r²SCAN + spin-orbit coupling predicts that Ge₃F₈ (P2₁/c, monoclinic) has an energy separation of the spin-split valence bands of 0.00 meV, a valence-band spin-splitting strength αv of 0.00 eV Å, a conduction-electron spin splitting of 0.00 meV and a conduction-band spin-splitting coefficient α of 0.00 eV Å. DD-RSH-CAM gives the O vacancy (V_{O}) in LaTa₃O₉ (C2/m, monoclinic) (site 4i at 0.32 0 0.0) (remark: further charges may be stable) a (+2/+1) defect level above the top of the valence band of 4.93 eV, a (+2/+1) defect level below the bottom of the conduction band of 0.00 eV, a (+1/0) defect level above the top of the valence band of 4.93 eV and a donor ionization energy (+1/0) of 0.00 eV. r²SCAN+rVV10 gives KAgYCl₅ (C2/c, monoclinic) an occupied Cl 3p band centre relative to the VBM of -2.29 eV. r²SCAN+rVV10 gives Ga₃B₂P₅ (Imm2, orthorhombic) a calculated VBM–CBM gap of 1.0 eV. r²SCAN+U+rVV10 gives the neutral C vacancy (Vac_{C}) in C₃H₉F₆N₃O₂V₂ (P222₁, orthorhombic) (site 2c at 0 0.2 0.25, C-rich) a formation enthalpy of 1.3 eV. r²SCAN+rVV10 shifted to the HSE06 gap gives Rb₂SmAcTe₄ (P2/m, monoclinic) (remark: 4f levels left out) a calculated absorption edge offset above Eg of 0.48 eV, an E_onset (direct absorption, α = 10/μm) of 2.88 eV, a direct absorption coefficient at 589 nm of 0.00 per μm and an ideal solar conversion efficiency of a 0.5 micron thick PV cell without phonon-assisted absorption of 8.4 %. r²SCAN gives Ho₃Pt₂Ga₉ (Immm, orthorhombic) a n(Ga 4p) per atom summed over filled states of 2.2 and a Ga 4p-band center vs. EF (occupied states) of -3.77 eV. HSE06 predicts that ordered Ga₀.₂Al₀.₈P₀.₂As₀.₈ (Imm2, orthorhombic) has a bulk modulus K of 78 GPa. r²SCAN gives Sc₃Zr₃CuTe₂ (P-62m, hexagonal) a bulk modulus K of 90 GPa. r²SCAN gives ordered MnGa₀.₅Al₀.₅ (P4/mmm, tetragonal) an average volume per atom of 14 Å3/atom. r²SCAN predicts that Ba₂HfF₈ (Cm, monoclinic) has a G-modulus of 27.2 GPa, an elastic modulus of 69.8 GPa, a Poisson's ratio of 0.28, a density of 5.92 g/cc, a bulk modulus of elasticity of 46.9 GPa and a universal anisotropy of 2.9. r²SCAN gives BaRuOF₄ (Pbcm, orthorhombic) a hole mass along the a-axis of 22 m0 and a hole mass parallel to the c-axis of 34 m0. r²SCAN shifted to the HSE06 gap gives CsPb(BF4)Cl2 (P-4m2) a static refractive index n(0) of 1.70, a high-frequency relative permittivity of 2.88, a refractive index at 589 nm of 1.74, a Δn (long-wavelength limit) of 0.149, a Δn(589 nm) of 0.179 and an Abbe value of 24. r²SCAN predicts that ordered MgSn₀.₅Si₀.₅N₂ (I-42m, tetragonal) (at 600 K) has a median mean free path of heat-carrying phonons of 67 nm, a median heat-carrier speed of 4.2 km/s and a median heat-carrier lifetime of 13 ps. r²SCAN+rVV10 predicts that a bcc Cs(111)/orthorhombic SrZnO₂(001) stack (remark: this method failed a lab check: work of separation) has an interfacial work of separation of 0.66 J m⁻². PBEsol gives LaZn₃Ga (I4mm, tetragonal) (remark: without LO-TO splitting) a highest optical phonon frequency at Γ of 215 1/cm.